Simulation summary

| Compound | Space group | Theory | Remark | Result |
|---|---|---|---|---|
| Heusler Ni₂HfGa | - | B3LYP | - | total magnetic moment 0.2 μB per formula unit |
| CrAs₂O₇ | #1 | r²SCAN | the magnetic order is undecided | net moment per formula unit 2.0 μB |
| Li2BeSiO4 | I-4 | r²SCANh | - | magnetic moment 0.00 μB/formula unit |
| Li₂Te₂O₅ (lithium ditellurite) | #4 | r²SCAN | - | magnetic moment 0.00 μB per formula unit |
| CoPtNi3Al5 | I4/mmm | OFR2 | another spin order may be lower | total magnetic moment per formula unit 1.15 μB |
| AgAs3 | R-3m | r²SCAN+rVV10 | - | magnetic moment 0.00 μB/formula unit |
| Na2Sc3Mg3B10 | P3m1 | r²SCAN+rVV10 | - | net moment per formula unit 0.00 μB |
| LaAlSiTe | #164 | r²SCAN+rVV10 | - | net magnetic moment 0.00 μB per formula unit |
| EuZn₂PN₄ | #121 | r²SCAN | - | net magnetic moment 6.0 μB per formula unit |
| Cd₃SnSe₅ | #21 | r²SCAN+rVV10 | - | total spin moment 0.00 μB/formula unit |
| SrSiF₆ (strontium hexafluorosilicate) | #36 | r²SCAN | - | net moment per formula unit 0.00 μB |
| Zr2Pt2GaSb | Pmn21 | r²SCAN+D3 | - | net magnetic moment 0.00 μB per formula unit |
| Sc₃GaO | #221 | r²SCAN+rVV10 | - | total spin moment 0.00 μB/formula unit |
| Li₂EuGeSeS₃ | #8 | r²SCAN | - | total spin moment per formula unit 0.00 μB |
| IrBe₂ | #139 | r²SCAN | - | magnetic moment 0.00 μB per formula unit |
| PbAu₃O₆ | #148 | r²SCAN | the magnetic order is undecided | net moment per formula unit 0.99 μB |
| ZrWMo | Imma | r²SCAN | - | total spin moment per formula unit 0.00 μB |
| Lu₂MoO₆ | #15 | r²SCAN | - | total magnetic moment 0.00 μB/formula unit |
| β-B2O3 | Cmc21 | r²SCAN | - | total spin moment per formula unit 0.00 μB |
| GdO(OH) (gadolinium oxyhydroxide) | #113 | r²SCAN | - | magnetic moment 0.00 μB/formula unit |
| monoclinic barium bismuthate | #12 | r²SCAN+rVV10 | - | total magnetic moment per formula unit 0.00 μB |
| CaGeF₆ | #148 | r²SCAN | - | net moment per formula unit 0.00 μB |
| HfTaV2S8 | P2/m | LDA | doubtful: the cells may be in different spin or electronic states, so their differences needn't come from the stated change; another spin order may be lower | magnetic moment per formula unit 1.65 μB |
| Sr₃ZrSn₁₂O₁₆ | #1 | r²SCAN | - | total magnetic moment 0.00 μB/formula unit |